Simulation summary

1. Ba6CdNb2O18Sn3 (P-3m1, no. 164): HSE assured valence-band density of states effective mass at the HSE06 level 6.12 m0